Calculated properties

1. MgCd$_4$S$_3$Te$_2$ in R3m, uniaxial [0001] strain of +3%: HSE06 theoretical band gap 0.84 eV
2. BaCeI$_2$Br$_2$ in C2/c: r2SCAN+U magnitude of the Ce spin magnetic moment with spin-orbit coupling 1.34 Bohr magnetons
3. Mo$_3$B$_2$(100) on top of MgSiAs$_2$(101): r2SCAN+rVV10 d$_{min}$ (film–substrate) 2.09 Å, potential step due to the interface dipole -0.50 eV
4. La$_6$Ir$_4$Pd in I$\bar{4}$2m: r2SCAN bulk modulus B 83 GPa
5. ZrVPt$_4$Ga$_2$ in P$\bar{6}$m2, 1/1 SL: WC (remark: doubtful: it includes the strain energy of another functional's geometry) formation energy per atom -0.72 eV per atom
6. Pt$_2$NiAgCo$_8$ in P2/m, uniaxial strain ∥ [010]: +2%, transverse dimensions constant: EAM (force field) ΔE vs. the undeformed cell 3.127 meV/atom, stress along the uniaxial loading direction (positive for tension) 4.116 GPa
7. CaPdCu$_4$ in P$\bar{6}$m2: r2SCAN atomic volume 15.3 Å^3/atom
8. CsV$_2$Cl$_6$ in C2/m: r2SCAN+U+rVV10 formation energy per atom -1.73 eV per atom
9. cubic quadruple perovskite SrMn$_7$O$_{12}$, neutral O vacancy: r2SCAN total magnetic moment difference (cell with one vacancy minus perfect cell) 2 Bohr magnetons
10. HfO$_2$(010) (Pbca) on top of monoclinic BiVO$_4$(010): r2SCAN+rVV10 interfacial work of separation 2.43 J/m^2, d$_{min}$ (film–substrate) 2.13 Å, potential step due to the interface dipole -0.26 eV
11. Ba$_2$BN$_2$F in Pnma, Ba vacancy, 4c (0.18, 0.25, 0.51): DD-RSH-CAM double donor level (2+/1+) above E$_v$ 0.03 eV, double donor level (2+/1+) below E$_c$ 4.81 eV, transition level (1+/1-) above E$_v$ 1.20 eV, transition level (1+/1-) below E$_c$ 3.64 eV, double acceptor level (1-/2-) above E$_v$ 1.53 eV, double acceptor level (1-/2-) below E$_c$ 3.30 eV
12. PrH$_2$ in Fm$\bar{3}$m: BLYP a-axis lattice constant 5.629 Å; vs lab value: a = 5.517 Å (fcc)
13. CuAu-type InGaAs$_2$, S–S complex (S$_{\mathrm{As}}$–S$_{\mathrm{As}}$), ordered alloy phase: HSE06 pairing energy (positive if bound) for (S$_{\mathrm{As}}$-S$_{\mathrm{As}}$)$^{••}$ from S$_{\mathrm{As}}^{•}$ + S$_{\mathrm{As}}^{•}$ -0.24 eV
14. Sn$_2$AsP in Amm2: r2SCAN (remark: metallic, and in good metals electrons carry most of the heat) B/G 1.67, compressional wave velocity 4.32 km s⁻¹, transverse wave speed c$_T$ 2.49 km s⁻¹, average acoustic velocity 2.77 km s⁻¹, Debye temperature 287 K, minimum lattice thermal conductivity κ$_{min}$ 0.63 W/(m·K)
15. Pa$_4$PuO$_{10}$ in R$\bar{3}$m: r2SCAN Pu 5f orbital occupancy per atom 5.3, occupied Pu 5f band center relative to the Fermi level -1.06 eV, O 2p orbital occupancy per atom 4.6, occupied O 2p band center relative to the Fermi level -5.90 eV
16. Hg$_2$SeTe in R3m, ε$_{biax}$ = +3% in the (11$\bar{2}$0) plane: PET-OMat-S (machine-learned potential) atomic volume 35.1 Å^3/atom
17. HfZrO$_4$ in P$\bar{4}$m2: HSE06 theoretical band gap 5.96 eV
18. PuO(AsO$_4$) in C2/c: r2SCAN shifted to the HSE06 gap photon energy at which the direct absorption coefficient reaches 1 μm⁻¹ 3.19 eV, theoretical absorption onset relative to the band gap 0.32 eV, photon energy at which the direct absorption coefficient reaches 10 μm⁻¹ 3.82 eV, direct contribution to the absorption coefficient at 589 nm 0.00 per μm, ideal solar cell efficiency for a 0.5 μm thick absorber with direct absorption only 3.0 %
19. InAlSb$_2$ in Cmmm: PET-OMAD-S (machine-learned potential) atomic volume 25.9 Å^3/atom
20. Ag$_2$Hg$_2$InAsSe$_6$ in Cm: BEEF-vdW mass per unit volume 5.99 g/cc, decomposition energy ΔE$_d$ (compound minus competing phases) 36 meV/atom
21. BaAg$_2$SiSe$_4$ (001) surface in I$\bar{4}$2m, terminated by a half layer of Ag over 2 Se: r2SCAN+rVV10 perpendicular relaxation of the outermost silver atoms away from the slab's central plane -0.94 Å
22. C6H16B10 in P-1: HSE06 theoretical band gap 5.37 eV
23. V3W3Si2 in R32: r2SCAN electric field gradient V$_{zz}$ at Si 0.16 ×10²¹ V/m², EFG asymmetry parameter η at the Si site 0.00
24. Ca2CuF8 in C2/m: r2SCAN energy separation to the next valence band of the same spin 0.00 eV
25. YCo in Pm$\bar{3}$m: r2SCAN atomic volume 19.5 Å^3/atom
26. AuZn13 in C2/m: r2SCAN N(E$_F$) with SOC 0.21 per eV per atom
27. HfMnAs2 in P-6m2: r2SCAN magnitude of the Mn spin magnetic moment with spin-orbit coupling 3.85 Bohr magnetons
28. Ge3Te2Se in P-3m1, Te vacancy, in the growth that favours it most: r2SCAN+rVV10 with HSE06 band edges (remark: further charges may be stable) formation energy ΔE$_f$ with the Fermi level at the center of the bandgap 2.60 eV
29. ZnSnBiSb in R3m: r2SCAN+rVV10 average QTAIM atomic volume of Zn 20.1 Å3, average QTAIM atomic volume of Sn 32.0 Å3, average QTAIM atomic volume of Bi 39.4 Å3, average QTAIM atomic volume of Sb 38.4 Å3
30. TaNbAu2 in P4/mmm, on the lattice of TaNbPd2: LDA (remark: doubtful) mean Fermi velocity ⟨v$_F$⟩ 4.449 10⁵ m/s
31. Ba$_2$BiCu$_2$S$_5$ in C2/m: r2SCAN unscreened Drude ħω_p 1.32 eV, lowest principal unscreened plasma frequency 0.42 eV, lowest volume plasmon energy E$_p$ 0.88 eV, photon-energy span of the clear window above the plasmon 0.00 eV, solar-weighted absorptance of an optically thick sample 75 %, VLT (10 nm film) 84 %
32. Ga$_3$Al$_2$P$_3$S$_3$ in Pmm2, Ga-on-Al antisite defect, at the chemical potential limit most favorable to the defect: r2SCAN with HSE06 band edges formation energy ΔE$_f$ with the Fermi level at the center of the bandgap -0.10 eV